Simulation summary

DFT (r2SCAN) gives an AuRhO2(10-10) slab (P6_3/mmc) (13.3 Å thick film) an E_vac − E_CBM of 4.80 eV.

r2SCAN+rVV10 shifted to the HSE06 gap gives BiSb3S6 (P2_1/m) a refractive index at 589 nm at 37° to the c axis of 3.55, a refractive index n along [010] at λ = 589 nm of 4.37 and an index of refraction at 48° to the a-axis for a wavelength of 589 nm of 4.38.

DFT (r2SCAN) predicts that Ta (Im-3m) has a density of states N(E) averaged over approximately EF ± 0.2 eV of 1.278 states/eV per atom and a Fermi-surface average of vF of 6.135 10⁵ m/s.

hybrid DFT (HSE06) gives Cs6PdBi2 (R-3m) a calculated VBM–CBM gap of 0.11 eV.

r2SCAN with HSE06 band edges gives a TaC contact on Si(001) (remark: this method failed its lab check) an electron Schottky barrier of 0.39 eV and a hole Schottky barrier of 0.73 eV.

hybrid DFT (HSE06) predicts that NaBeAs (P4/nmm) has a C13 of 22.29 GPa, a C33 of 71.20 GPa, a C44 of 32.01 GPa, a VRH Poisson's ratio of 0.219, a longitudinal sound speed in the polycrystalline material of 5.224 km/s and an isotropic aggregate VS of 3.132 km/s.

HSE06 with spin–orbit coupling gives the junction between Al0.875Ga0.125As and Ge, pseudomorphic on Ge(110) a valence band offset (Al0.875Ga0.125As relative to Ge) of -1.167 eV, a calculated bandgap of Al0.875Ga0.125As of 1.959 eV and a calculated bandgap of Ge of 0.716 eV.

r2SCAN+D3(BJ)-ATM gives In2ScAl5N8 (Cm) (remark: doubtful: it includes the strain energy of another functional's geometry) a heat of formation of -1.23 eV per atom.